| Crystal | Space group | Case | Theory | Remark | Result |
|---|---|---|---|---|---|
| TlCu₆O₈Br | #225 | - | r2SCAN meta-GGA | - | unscreened Drude plasma frequency ħω_p 1.33 eV; solar absorptance αs (opaque) 70 %; luminous transmittance of a 10 nm thick film 50 %; ⟨ε2^inter⟩ (800–2500 nm) 7.1 |
| LaScCuSi₂ | #119 | - | LAK | - | D(E) averaged from about 0.2 eV below to about 0.2 eV above EF 0.486 states/eV per atom |
| SrLa₂O₄(100) surface | #227 | - | r2SCAN meta-GGA | may be polar | surface formation energy 1.12 J m⁻² |
| C14H11ClO2 | P-1 | - | HSE06 hybrid DFT | - | computed direct band gap 3.28 eV; computed electronic band gap Eg with SOC included 3.27 eV |
| Ce2CdN2Se2 | P42/nmc | - | r2SCAN meta-GGA | - | energy above the hull (EAH) 18 meV per atom; energy of cohesion 4.94 eV per atom; calculated density 6.57 g/cm3 |
| RbCd(NO₂)₃ | #146 | - | r2SCAN meta-GGA | - | VB1–VB2 splitting 0.00 eV |
| LaFe₉Si₄ | #140 | dilute limit of As doping | r2SCAN meta-GGA | it replaces Si; with a chemical potential of -0.76 eV for the replaced atom | E_sol relative to the pure solute element -0.56 eV |
| Co₂MnTe₆ | #12 | - | r2SCAN+rVV10 | - | absolute value of the spin moment μS at the Mn site (SOC included) 3.39 μ_B; spin contribution to the total magnetic moment with SOC 2.76 μB per formula unit |
| InSnTe₃ | #162 | - | r2SCAN+rVV10 | - | C11 69.9 GPa; C12 25.4 GPa; C13 9.8 GPa; C33 27.3 GPa; C44 4.6 GPa; C15 2.1 GPa |
| Fe₂Zn₃ | #139 | - | r2SCAN meta-GGA | - | Js 0.93 T; Fermi-level spin polarization -27 % |
| La₄Ge₃S₁₂ | #161 | - | r2SCAN meta-GGA | - | effective mass of electrons in the (001) plane 3.6 mₑ; electron effective mass along [001] 2.2 mₑ |
| Li₂TiOsO₆ | #146 | - | r2SCAN meta-GGA | - | principal EFG component Vzz at the Ti site -0.76 ×10²¹ V/m²; EFG asymmetry parameter η at the Ti site 0.77; unsigned quadrupole coupling constant (QCC) of Ti 4.57 MHz; highest ν_NQR(Ti) 0.918 MHz |
| CsZn4As3 | P4/mmm | at 300 K | r2SCAN meta-GGA | - | 50% thermal conductivity accumulation frequency 43 cm⁻¹; 90% thermal conductivity accumulation frequency 97 cm⁻¹ |
| strontium tellurite (SrTeO₃) | #5 | - | r2SCAN meta-GGA | - | effective mass of holes in the c direction 8.6 mₑ; hole effective mass along the b axis 29 mₑ |
| CoGa2I8 | C2/m | - | r2SCAN+U+rVV10 | - | absolute value of the spin moment μS at the Co site (SOC included) 2.63 μ_B |
| LaAcP₂ | #166 | - | r2SCAN meta-GGA | - | volume 29.7 Å³ per atom |